Calculated properties

Q: What does r2SCAN meta-GGA give for ScHfCoNi (F-43m, #216) (remark: metallic, and in good metals electrons carry most of the heat)?
A: The B/G ratio is 1.87, the longitudinal elastic wave velocity (v_l) is 4.93 km/s, the sound velocity v_T (shear mode) is 2.75 km/s, the Debye velocity is 3.07 km/s, the characteristic Debye temperature Θ is 364 K and the minimum lattice thermal conductivity is 0.92 W/mK.

Task: estimate the r2SCAN meta-GGA result for BiInF6 (R-3).
Answer: B/G ratio 0.80, longitudinal elastic wave velocity (v_l) 2.31 km/s, sound velocity v_T (shear mode) 1.58 km/s, Debye velocity 1.72 km/s, characteristic Debye temperature Θ 200 K and minimum lattice thermal conductivity 0.46 W/mK

Task: estimate the r2SCAN meta-GGA result for Ga7Al5 (C2/m, #12) (remark: metallic, and in good metals electrons carry most of the heat).
Answer: B/G ratio 7.75, longitudinal elastic wave velocity (v_l) 3.96 km/s, sound velocity v_T (shear mode) 1.32 km/s, Debye velocity 1.50 km/s, characteristic Debye temperature Θ 174 K and minimum lattice thermal conductivity 0.56 W/mK

Task: estimate the r2SCAN meta-GGA result for MnPt6Au (P4/mmm, #123) (remark: metallic, and in good metals electrons carry most of the heat).
Answer: B/G ratio 3.32, longitudinal elastic wave velocity (v_l) 4.11 km/s, sound velocity v_T (shear mode) 1.90 km/s, Debye velocity 2.14 km/s, characteristic Debye temperature Θ 257 K and minimum lattice thermal conductivity 0.71 W/mK

Q: What does r2SCAN meta-GGA give for ordered Ba0.5Sr0.5Si2 (C222_1, #20)?
A: The B/G ratio is 1.60, the longitudinal elastic wave velocity (v_l) is 5.38 km/s, the sound velocity v_T (shear mode) is 3.14 km/s, the Debye velocity is 3.48 km/s, the characteristic Debye temperature Θ is 358 K and the minimum lattice thermal conductivity is 0.77 W/mK.

Task: estimate the r2SCAN meta-GGA result for Mg8ZnGa2 (C2/m, #12) (remark: metallic, and in good metals electrons carry most of the heat).
Answer: B/G ratio 2.29, longitudinal elastic wave velocity (v_l) 4.97 km/s, sound velocity v_T (shear mode) 2.61 km/s, Debye velocity 2.92 km/s, characteristic Debye temperature Θ 319 K and minimum lattice thermal conductivity 0.76 W/mK

Task: estimate the r2SCAN meta-GGA result for Ca3YGa4 (P4/mmm, #123) (remark: metallic, and in good metals electrons carry most of the heat).
Answer: B/G ratio 1.56, longitudinal elastic wave velocity (v_l) 4.55 km/s, sound velocity v_T (shear mode) 2.68 km/s, Debye velocity 2.97 km/s, characteristic Debye temperature Θ 307 K and minimum lattice thermal conductivity 0.67 W/mK

Task: estimate the r2SCAN+rVV10 result for Au2(SeO3)2(SeO4) (Cmc2_1, #36).
Answer: B/G ratio 2.08, longitudinal elastic wave velocity (v_l) 3.42 km/s, sound velocity v_T (shear mode) 1.85 km/s, Debye velocity 2.07 km/s, characteristic Debye temperature Θ 252 K and minimum lattice thermal conductivity 0.67 W/mK

Task: estimate the r2SCAN meta-GGA result for Ca2Pt4Ga3Ge (P-4m2, #115) (remark: metallic, and in good metals electrons carry most of the heat).
Answer: B/G ratio 3.79, longitudinal elastic wave velocity (v_l) 4.00 km/s, sound velocity v_T (shear mode) 1.77 km/s, Debye velocity 1.99 km/s, characteristic Debye temperature Θ 224 K and minimum lattice thermal conductivity 0.60 W/mK

Task: estimate the r2SCAN meta-GGA result for Ag2BiScS4 (P2/m, #10).
Answer: B/G ratio 4.11, longitudinal elastic wave velocity (v_l) 3.95 km/s, sound velocity v_T (shear mode) 1.69 km/s, Debye velocity 1.92 km/s, characteristic Debye temperature Θ 207 K and minimum lattice thermal conductivity 0.54 W/mK

Q: What does r2SCAN meta-GGA give for Sc6MgCo2 (Immm, #71) (remark: metallic, and in good metals electrons carry most of the heat)?
A: The B/G ratio is 2.73, the longitudinal elastic wave velocity (v_l) is 5.14 km/s, the sound velocity v_T (shear mode) is 2.55 km/s, the Debye velocity is 2.86 km/s, the characteristic Debye temperature Θ is 311 K and the minimum lattice thermal conductivity is 0.76 W/mK.

Q: What does r2SCAN meta-GGA give for CaTa4O8 (Cm, #8) (remark: metallic, and in good metals electrons carry most of the heat)?
A: The B/G ratio is 1.70, the longitudinal elastic wave velocity (v_l) is 6.12 km/s, the sound velocity v_T (shear mode) is 3.52 km/s, the Debye velocity is 3.90 km/s, the characteristic Debye temperature Θ is 505 K and the minimum lattice thermal conductivity is 1.4 W/mK.